Calculated properties

r2SCAN gives trigonal Cl₆CsLiTe (#149) an orientationally averaged electronic relative permittivity ε_r,∞ of 2.876, a direction-averaged n(0) of 1.696 and a n_e − n_o of -0.116. r2SCAN gives an orthorhombic B₄ErMo(010) slab (#55) (outermost layer B, subsurface B and Er) a Δz of surface B (positive away from the slab center) of -0.17 Å. r2SCAN+rVV10 gives tetragonal BiTiV (#139) a Ti–V nearest-neighbor distance of 2.65 Å and a Ti–Bi nearest-neighbor distance of 3.00 Å. r2SCAN+rVV10 predicts that triclinic C₁₄H₁₈N₁₂NiO₈ (#2) has an electron effective mass of 8.60 m_0. r2SCAN+U gives AgMgCo2F8 (Amm2) a vibrational free energy at 50 K of 48 meV per atom, a vibrational free energy at 100 K of 46 meV per atom, a vibrational free energy at 200 K of 33 meV per atom, a vibrational free energy at 298 K of 12 meV per atom, a vibrational free energy at 600 K of -94 meV per atom and a vibrational free energy at 1000 K of -292 meV per atom. r2SCAN gives the Mössbauer signal from 119Sn nuclei in monoclinic CuSn₂Y₂ (#12) an average isomer shift relative to CaSnO₃ or SnO₂ of 1.78 mm/s. r2SCAN gives hexagonal GeLiTb (#189) a Tb 5d orbital occupancy per atom of 2.1, an E_F-referenced center of mass of the occupied Tb 5d partial DOS of -2.00 eV, a Ge 4s orbital occupancy per atom of 1.4, an E_F-referenced center of mass of the occupied Ge 4s partial DOS of -7.98 eV, a Ge 4p orbital occupancy per atom of 3.5 and an E_F-referenced center of mass of the occupied Ge 4p partial DOS of -1.68 eV. r2SCAN gives trigonal AuCu₂La₃ (#164) a C11 of 89.7 GPa, a C12 of 48.5 GPa, a C13 of 48.4 GPa, a C33 of 79.0 GPa, a C44 of 21.4 GPa and a C14 of 0.1 GPa. HSE06 with spin–orbit coupling gives electrons in Na2LiAlP2 (Cmce) a 300 K Seebeck coefficient when doped to 1e+18 carriers per cubic centimeter of -538 μV K⁻¹, a 300 K Seebeck coefficient when doped to 1e+19 carriers per cubic centimeter of -342 μV K⁻¹, a 300 K Seebeck coefficient when doped to 1e+20 carriers per cubic centimeter of -161 μV K⁻¹ and a 300 K Seebeck coefficient when doped to 1e+21 carriers per cubic centimeter of -38 μV K⁻¹. r2SCAN predicts that the (112) surface of Ho3Tl5 (Cmcm) has a specific surface energy of 0.83 J/m^2. Boltzmann equation in r2SCAN, with Ca's mass set to 87.6 predicts that rhombohedral CaN₂Zr (#166) (temperature: 300, mass of: Ca, mass: 87.6) has a coherence fraction κ_C/(κ_P + κ_C) at 300 K from r2SCAN BTE calculations with one element's mass modified of 1.90 %, a relative weight of four-phonon processes in the scattering of heat-conducting phonons at 300 K after changing the mass of one atomic species (r2SCAN Boltzmann transport) of 10.1 %, a phonon mean free path at 50% cumulative lattice thermal conductivity at 300 K (BTE, r2SCAN, one element's mass changed) of 24.6 nm, a BTE-calculated LTC along the a axis at 300 K using r2SCAN with one element assigned a different mass of 14.22 W/mK, a b-axis lattice thermal conductivity at 300 K (BTE, r2SCAN) with the atomic mass of one element changed of 14.22 W/mK and a r²SCAN Boltzmann transport lattice thermal conductivity κ_lat along c at 300 K with an artificial mass for one element of 11.57 W/mK. r2SCAN gives La2Mg12Ga7 (P-3) a principal component of the electric field gradient at the lanthanum site of -6.26 ×10²¹ V/m², an asymmetry parameter of the electric field gradient at La of 0.00, an absolute value of the nuclear quadrupole coupling constant of lanthanum of 31.2 MHz and a frequency of the uppermost La NQR line of 6.68 MHz.